{"compound": "GaAlP2", "space_group": "P-4m2", "system": "electrons", "method": "HSE06 with spin–orbit coupling", "Seebeck coefficient at 300 K (doping 1e+18 per cm³) [μV/K]": -502, "Seebeck coefficient at 300 K (doping 1e+19 per cm³) [μV/K]": -307, "Seebeck coefficient at 300 K (doping 1e+20 per cm³) [μV/K]": -134, "Seebeck coefficient at 300 K (doping 1e+21 per cm³) [μV/K]": -40}
{"compound": "tetragonal ZrCuSiP", "space_group": "P4/nmm", "system": "positive charge carriers (holes)", "method": "r²SCAN with spin–orbit coupling", "remark": "The undoped crystal's own electrons and holes change the coefficient by 10 μV/K or more up to 10²¹ per cm³ at 300 K, up to 10²¹ at 600 K and up to 10²¹ at 900 K, and the second set's often at heavier doping and lower temperature too. Those values, of which some even have their sign reversed, hang on the overlap, and on giving electrons and holes the same relaxation time. r2SCAN can close a real gap. HSE06 gives these bands no gap", "Seebeck coefficient at 300 K (doping 1e+18 per cm³) [μV/K]": -7, "Seebeck coefficient at 300 K (doping 1e+19 per cm³) [μV/K]": -7, "Seebeck coefficient at 300 K (doping 1e+21 per cm³) [μV/K]": -13}
{"compound": "tetragonal ordered Sn0.8Ge0.2Te", "space_group": "I4", "system": "positive charge carriers (holes)", "method": "HSE06 with spin–orbit coupling", "Seebeck coefficient at 300 K (doping 1e+18 per cm³) [μV/K]": 371, "Seebeck coefficient at 300 K (doping 1e+19 per cm³) [μV/K]": 193, "Seebeck coefficient at 300 K (doping 1e+20 per cm³) [μV/K]": 94, "Seebeck coefficient at 300 K (doping 1e+21 per cm³) [μV/K]": 30}
{"compound": "Te3Se4", "space_group": "C2/m", "system": "holes", "method": "HSE06 with spin–orbit coupling", "Seebeck coefficient at 300 K (doping 1e+18 per cm³) [μV/K]": 1, "Seebeck coefficient at 300 K (doping 1e+19 per cm³) [μV/K]": 1, "Seebeck coefficient at 300 K (doping 1e+20 per cm³) [μV/K]": 0, "Seebeck coefficient at 300 K (doping 1e+21 per cm³) [μV/K]": -7}
{"compound": "orthorhombic Tl2AlF5", "space_group": "Cmcm", "system": "negative charge carriers (e⁻)", "method": "r²SCAN with spin–orbit coupling", "Seebeck coefficient at 300 K (doping 1e+18 per cm³) [μV/K]": -475, "Seebeck coefficient at 300 K (doping 1e+19 per cm³) [μV/K]": -282, "Seebeck coefficient at 300 K (doping 1e+20 per cm³) [μV/K]": -124, "Seebeck coefficient at 300 K (doping 1e+21 per cm³) [μV/K]": -37}
{"compound": "I-Cu2WS4", "system": "positive charge carriers (holes)", "method": "r²SCAN with spin–orbit coupling", "Seebeck coefficient at 300 K (doping 1e+18 per cm³) [μV/K]": 612, "Seebeck coefficient at 300 K (doping 1e+19 per cm³) [μV/K]": 416, "Seebeck coefficient at 300 K (doping 1e+20 per cm³) [μV/K]": 234, "Seebeck coefficient at 300 K (doping 1e+21 per cm³) [μV/K]": 90}
{"compound": "orthorhombic La3AlS6", "space_group": "Cmc2_1", "system": "negative charge carriers (e⁻)", "method": "HSE06 with spin–orbit coupling", "Seebeck coefficient at 300 K (doping 1e+18 per cm³) [μV/K]": -522, "Seebeck coefficient at 300 K (doping 1e+19 per cm³) [μV/K]": -326, "Seebeck coefficient at 300 K (doping 1e+20 per cm³) [μV/K]": -143, "Seebeck coefficient at 300 K (doping 1e+21 per cm³) [μV/K]": -39}
{"compound": "Y2Ti2O5S2", "space_group": "I4/mmm", "system": "holes", "method": "HSE06 with spin–orbit coupling", "Seebeck coefficient at 300 K (doping 1e+18 per cm³) [μV/K]": 502, "Seebeck coefficient at 300 K (doping 1e+19 per cm³) [μV/K]": 306, "Seebeck coefficient at 300 K (doping 1e+20 per cm³) [μV/K]": 130, "Seebeck coefficient at 300 K (doping 1e+21 per cm³) [μV/K]": 40}
{"compound": "tetragonal CuCd2GaSe4", "space_group": "I-42m", "system": "negative charge carriers (e⁻)", "method": "HSE06 with spin–orbit coupling", "Seebeck coefficient at 300 K (doping 1e+18 per cm³) [μV/K]": -220, "Seebeck coefficient at 300 K (doping 1e+19 per cm³) [μV/K]": -75}
{"compound": "tetragonal Cu9SbAs2S12", "space_group": "I-42m", "system": "positive charge carriers (holes)", "method": "HSE06 with spin–orbit coupling", "Seebeck coefficient at 300 K (doping 1e+18 per cm³) [μV/K]": 580, "Seebeck coefficient at 300 K (doping 1e+19 per cm³) [μV/K]": 383, "Seebeck coefficient at 300 K (doping 1e+20 per cm³) [μV/K]": 192, "Seebeck coefficient at 300 K (doping 1e+21 per cm³) [μV/K]": 39}
{"compound": "trigonal Li2Pt(OH)6", "space_group": "P-3", "system": "negative charge carriers (e⁻)", "method": "HSE06 with spin–orbit coupling", "Seebeck coefficient at 300 K (doping 1e+18 per cm³) [μV/K]": -652, "Seebeck coefficient at 300 K (doping 1e+19 per cm³) [μV/K]": -454, "Seebeck coefficient at 300 K (doping 1e+20 per cm³) [μV/K]": -260, "Seebeck coefficient at 300 K (doping 1e+21 per cm³) [μV/K]": -92}
{"compound": "BiSbTe2S", "space_group": "R3m", "system": "electrons", "method": "r²SCAN with spin–orbit coupling", "remark": "The undoped crystal's own electrons and holes change the coefficient by 10 μV/K or more up to 10¹⁸ per cm³ at 300 K, up to 10¹⁹ at 600 K and up to 10¹⁹ at 900 K, and the second set's often at heavier doping and lower temperature too. Those values hang on the gap, and on giving electrons and holes the same relaxation time. r2SCAN usually makes a gap too narrow. HSE06 gives these bands a gap of 0.05 eV", "Seebeck coefficient at 300 K (doping 1e+19 per cm³) [μV/K]": -98, "Seebeck coefficient at 300 K (doping 1e+20 per cm³) [μV/K]": -47}
{"compound": "monoclinic BaSnGeO5", "space_group": "C2/c", "system": "negative charge carriers (e⁻)", "method": "HSE06 with spin–orbit coupling", "Seebeck coefficient at 300 K (doping 1e+18 per cm³) [μV/K]": -357, "Seebeck coefficient at 300 K (doping 1e+19 per cm³) [μV/K]": -172, "Seebeck coefficient at 300 K (doping 1e+20 per cm³) [μV/K]": -49}
{"compound": "orthorhombic ZrGeTeSe3", "space_group": "Cmc2_1", "system": "negative charge carriers (e⁻)", "method": "HSE06 with spin–orbit coupling", "Seebeck coefficient at 300 K (doping 1e+18 per cm³) [μV/K]": -479, "Seebeck coefficient at 300 K (doping 1e+19 per cm³) [μV/K]": -284, "Seebeck coefficient at 300 K (doping 1e+20 per cm³) [μV/K]": -123, "Seebeck coefficient at 300 K (doping 1e+21 per cm³) [μV/K]": -30}
{"compound": "monoclinic La2GaN3", "space_group": "C2/c", "system": "positive charge carriers (holes)", "method": "r²SCAN with spin–orbit coupling", "Seebeck coefficient at 300 K (doping 1e+18 per cm³) [μV/K]": 596, "Seebeck coefficient at 300 K (doping 1e+19 per cm³) [μV/K]": 399, "Seebeck coefficient at 300 K (doping 1e+20 per cm³) [μV/K]": 215, "Seebeck coefficient at 300 K (doping 1e+21 per cm³) [μV/K]": 81}
{"compound": "Sr2Ge3O8", "space_group": "C2/m", "system": "holes", "method": "r²SCAN with spin–orbit coupling", "Seebeck coefficient at 300 K (doping 1e+18 per cm³) [μV/K]": 760, "Seebeck coefficient at 300 K (doping 1e+19 per cm³) [μV/K]": 562, "Seebeck coefficient at 300 K (doping 1e+20 per cm³) [μV/K]": 365, "Seebeck coefficient at 300 K (doping 1e+21 per cm³) [μV/K]": 173}
{"compound": "monoclinic Sr3WO6", "space_group": "C2/m", "system": "positive charge carriers (holes)", "method": "HSE06 with spin–orbit coupling", "Seebeck coefficient at 300 K (doping 1e+18 per cm³) [μV/K]": 650, "Seebeck coefficient at 300 K (doping 1e+19 per cm³) [μV/K]": 453, "Seebeck coefficient at 300 K (doping 1e+20 per cm³) [μV/K]": 266, "Seebeck coefficient at 300 K (doping 1e+21 per cm³) [μV/K]": 141}
{"compound": "SrGeF6", "space_group": "Fm-3m", "system": "holes", "method": "HSE06 with spin–orbit coupling", "remark": "The holes are so heavy that they may hop rather than move in bands, which the calculation assumes", "Seebeck coefficient at 300 K (doping 1e+18 per cm³) [μV/K]": 854, "Seebeck coefficient at 300 K (doping 1e+19 per cm³) [μV/K]": 655, "Seebeck coefficient at 300 K (doping 1e+20 per cm³) [μV/K]": 457, "Seebeck coefficient at 300 K (doping 1e+21 per cm³) [μV/K]": 258}
{"compound": "monoclinic MgZn3W4O16", "space_group": "P2", "system": "negative charge carriers (e⁻)", "method": "HSE06 with spin–orbit coupling", "Seebeck coefficient at 300 K (doping 1e+18 per cm³) [μV/K]": -561, "Seebeck coefficient at 300 K (doping 1e+19 per cm³) [μV/K]": -364, "Seebeck coefficient at 300 K (doping 1e+20 per cm³) [μV/K]": -180, "Seebeck coefficient at 300 K (doping 1e+21 per cm³) [μV/K]": -58}
{"compound": "monoclinic Pd(NO3)2", "space_group": "P2_1/c", "system": "positive charge carriers (holes)", "method": "r²SCAN with spin–orbit coupling", "Seebeck coefficient at 300 K (doping 1e+18 per cm³) [μV/K]": 743, "Seebeck coefficient at 300 K (doping 1e+19 per cm³) [μV/K]": 545, "Seebeck coefficient at 300 K (doping 1e+20 per cm³) [μV/K]": 346, "Seebeck coefficient at 300 K (doping 1e+21 per cm³) [μV/K]": 149}
{"compound": "tetragonal Cu2WTe4", "space_group": "I-42m", "system": "negative charge carriers (e⁻)", "method": "HSE06 with spin–orbit coupling", "Seebeck coefficient at 300 K (doping 1e+18 per cm³) [μV/K]": -512, "Seebeck coefficient at 300 K (doping 1e+19 per cm³) [μV/K]": -317, "Seebeck coefficient at 300 K (doping 1e+20 per cm³) [μV/K]": -154, "Seebeck coefficient at 300 K (doping 1e+21 per cm³) [μV/K]": -114}
{"compound": "rhombohedral RbPrS2", "space_group": "R-3m", "system": "negative charge carriers (e⁻)", "method": "r²SCAN with spin–orbit coupling", "Seebeck coefficient at 300 K (doping 1e+18 per cm³) [μV/K]": -536, "Seebeck coefficient at 300 K (doping 1e+19 per cm³) [μV/K]": -339, "Seebeck coefficient at 300 K (doping 1e+20 per cm³) [μV/K]": -156, "Seebeck coefficient at 300 K (doping 1e+21 per cm³) [μV/K]": -43}
{"compound": "monoclinic Na2Sn(C2O4)2", "space_group": "C2/c", "system": "positive charge carriers (holes)", "method": "HSE06 with spin–orbit coupling", "Seebeck coefficient at 300 K (doping 1e+18 per cm³) [μV/K]": 746, "Seebeck coefficient at 300 K (doping 1e+19 per cm³) [μV/K]": 547, "Seebeck coefficient at 300 K (doping 1e+20 per cm³) [μV/K]": 349, "Seebeck coefficient at 300 K (doping 1e+21 per cm³) [μV/K]": 148}
{"compound": "monoclinic NbCl4", "space_group": "C2/m", "system": "negative charge carriers (e⁻)", "method": "HSE06 with spin–orbit coupling", "Seebeck coefficient at 300 K (doping 1e+18 per cm³) [μV/K]": -629, "Seebeck coefficient at 300 K (doping 1e+19 per cm³) [μV/K]": -431, "Seebeck coefficient at 300 K (doping 1e+20 per cm³) [μV/K]": -240, "Seebeck coefficient at 300 K (doping 1e+21 per cm³) [μV/K]": -82}
{"compound": "brannerite-type ZnV2O6", "space_group": "C2/m", "system": "electrons", "method": "HSE06 with spin–orbit coupling", "Seebeck coefficient at 300 K (doping 1e+18 per cm³) [μV/K]": -763, "Seebeck coefficient at 300 K (doping 1e+19 per cm³) [μV/K]": -565, "Seebeck coefficient at 300 K (doping 1e+20 per cm³) [μV/K]": -368, "Seebeck coefficient at 300 K (doping 1e+21 per cm³) [μV/K]": -180}
{"compound": "Hf7TiO16", "space_group": "P-1", "system": "electrons", "method": "HSE06", "remark": "The electrons are so heavy that they may hop rather than move in bands, which the calculation assumes", "Seebeck coefficient at 300 K (doping 1e+18 per cm³) [μV/K]": -757, "Seebeck coefficient at 300 K (doping 1e+19 per cm³) [μV/K]": -559, "Seebeck coefficient at 300 K (doping 1e+20 per cm³) [μV/K]": -360, "Seebeck coefficient at 300 K (doping 1e+21 per cm³) [μV/K]": -159}
{"compound": "orthorhombic La2AgGaS5", "space_group": "Cmc2_1", "system": "negative charge carriers (e⁻)", "method": "HSE06 with spin–orbit coupling", "Seebeck coefficient at 300 K (doping 1e+18 per cm³) [μV/K]": -563, "Seebeck coefficient at 300 K (doping 1e+19 per cm³) [μV/K]": -364, "Seebeck coefficient at 300 K (doping 1e+20 per cm³) [μV/K]": -163, "Seebeck coefficient at 300 K (doping 1e+21 per cm³) [μV/K]": -29}
{"compound": "orthorhombic Cs2TeOF4", "space_group": "Cmcm", "system": "negative charge carriers (e⁻)", "method": "HSE06 with spin–orbit coupling", "Seebeck coefficient at 300 K (doping 1e+18 per cm³) [μV/K]": -684, "Seebeck coefficient at 300 K (doping 1e+19 per cm³) [μV/K]": -486, "Seebeck coefficient at 300 K (doping 1e+20 per cm³) [μV/K]": -290, "Seebeck coefficient at 300 K (doping 1e+21 per cm³) [μV/K]": -114}
{"compound": "trigonal BaCa2MgSi2O8", "space_group": "P-3m1", "system": "negative charge carriers (e⁻)", "method": "r²SCAN with spin–orbit coupling", "Seebeck coefficient at 300 K (doping 1e+18 per cm³) [μV/K]": -392, "Seebeck coefficient at 300 K (doping 1e+19 per cm³) [μV/K]": -202, "Seebeck coefficient at 300 K (doping 1e+20 per cm³) [μV/K]": -64}
{"compound": "CaGa2S4", "space_group": "Cccm", "system": "holes", "method": "r²SCAN with spin–orbit coupling", "Seebeck coefficient at 300 K (doping 1e+18 per cm³) [μV/K]": 600, "Seebeck coefficient at 300 K (doping 1e+19 per cm³) [μV/K]": 403, "Seebeck coefficient at 300 K (doping 1e+20 per cm³) [μV/K]": 217, "Seebeck coefficient at 300 K (doping 1e+21 per cm³) [μV/K]": 65}
{"compound": "monoclinic Cu2ZrTe2Se", "space_group": "C2/m", "system": "negative charge carriers (e⁻)", "method": "HSE06 with spin–orbit coupling", "Seebeck coefficient at 300 K (doping 1e+18 per cm³) [μV/K]": -510, "Seebeck coefficient at 300 K (doping 1e+19 per cm³) [μV/K]": -313, "Seebeck coefficient at 300 K (doping 1e+20 per cm³) [μV/K]": -132}
{"compound": "rock salt BaSe", "space_group": "Fm-3m", "system": "positive charge carriers (holes)", "method": "HSE06 with spin–orbit coupling", "Seebeck coefficient at 300 K (doping 1e+18 per cm³) [μV/K]": 523, "Seebeck coefficient at 300 K (doping 1e+19 per cm³) [μV/K]": 327, "Seebeck coefficient at 300 K (doping 1e+20 per cm³) [μV/K]": 151, "Seebeck coefficient at 300 K (doping 1e+21 per cm³) [μV/K]": 78}